Computed values

With HSE06, we obtain for CrB$_2$P$_4$ (#194) a total magnetic moment per formula unit of 0.00 μB.
With r2SCAN+U+rVV10, we obtain for AlVO$_6$H$_6$ (#1) (remark: the magnetic order is undecided) a total magnetic moment per formula unit of 2.00 μB.
With PBE, we obtain for AlMnLa$_2$O$_6$ (#123) (remark: other calculations of this phase find no net moment) a total magnetic moment per formula unit of 3.77 μB.
With r²SCAN, we obtain for IrCoTi$_4$ (#156) (remark: the magnetic order is undecided) a total magnetic moment per formula unit of 1.93 μB.
With r²SCAN, we obtain for InPd$_2$Mg$_2$ (#127) a total magnetic moment per formula unit of 0.00 μB.
Calculations on InGd (#123) with r²SCAN yield a total magnetic moment per formula unit of 0.00 μB.
Calculations on YCuO2 (P21/m) with r2SCAN+U yield a total magnetic moment per formula unit of 0.00 μB.
With r²SCAN, we obtain for Ti5TaC5 (Cm) a total magnetic moment per formula unit of 0.00 μB.
With r²SCAN, we obtain for NaCrTiS4 (Cm) (remark: other calculations of this phase find no net moment) a total magnetic moment per formula unit of 3.00 μB.
Calculations on FeBaF$_4$ (#140) with r2SCAN+U yield a total magnetic moment per formula unit of 4.00 μB.
With WC, we obtain for GaFeMn$_2$N (#123) (remark: another spin order may be lower) a total magnetic moment per formula unit of 7.46 μB.
With r²SCAN, we obtain for EuB$_2$O$_3$F$_2$ (#62) a total magnetic moment per formula unit of 7.00 μB.
Calculations on WMnLi$_4$O$_6$ (#5) with r2SCAN+U yield a total magnetic moment per formula unit of 5.00 μB.
Calculations on ThSiO$_4$ (#141) with HSE06 yield a total magnetic moment per formula unit of 0.00 μB.
Calculations on In$_2$HgSe$_4$ (#121) with r²SCAN yield a total magnetic moment per formula unit of 0.00 μB.
With HSE06, we obtain for PdK$_2$S (#67) a total magnetic moment per formula unit of 0.00 μB.